Simulation summary

At the r²SCAN level, BaCuGa₆ (space group P4/mmm) shows a worst-axis resistivity scaling figure of merit ρ0 × λ of 30.2 ×10⁻¹⁶ Ω m².
At the r²SCAN level, AgInGa₂ (space group P2₁/m) shows a worst-axis resistivity scaling figure of merit ρ0 × λ of 12.0 ×10⁻¹⁶ Ω m².
According to r²SCAN, Y₂Ir₂In (space group Immm) has a worst-axis resistivity scaling figure of merit ρ0 × λ of 25.3 ×10⁻¹⁶ Ω m².
According to r²SCAN, U3Co4Ge7 (space group I4/mmm) has a worst-axis resistivity scaling figure of merit ρ0 × λ of 47.1 ×10⁻¹⁶ Ω m² and a current spin polarization of -26 %.
According to r²SCAN, NbPd5Zn4 (space group P4/mmm) has a worst-axis resistivity scaling figure of merit ρ0 × λ of 12.5 ×10⁻¹⁶ Ω m².
At the r²SCAN level, V₃MoMn₂ (space group P4/mmm) shows a worst-axis resistivity scaling figure of merit ρ0 × λ of 83.9 ×10⁻¹⁶ Ω m².
At the r²SCAN level, SrPd₅Ge₃ (space group Cmcm) shows a worst-axis resistivity scaling figure of merit ρ0 × λ of 27.9 ×10⁻¹⁶ Ω m².
At the r²SCAN level, La₃Ir₈Sn (space group R3m) shows a worst-axis resistivity scaling figure of merit ρ0 × λ of 20.2 ×10⁻¹⁶ Ω m².
According to r²SCAN, SrLa₂SnC (space group P4/mmm) has a worst-axis resistivity scaling figure of merit ρ0 × λ of 102 ×10⁻¹⁶ Ω m².
According to r²SCAN, Ti₈CN₂ (space group C2/m) has a worst-axis resistivity scaling figure of merit ρ0 × λ of 28.7 ×10⁻¹⁶ Ω m².
According to r²SCAN, SrCa2GaO (space group P4/mmm) has a worst-axis resistivity scaling figure of merit ρ0 × λ of 93.1 ×10⁻¹⁶ Ω m².
According to r²SCAN, Ho₃Pd₄Ge₄ (space group Immm) has a worst-axis resistivity scaling figure of merit ρ0 × λ of 24.8 ×10⁻¹⁶ Ω m².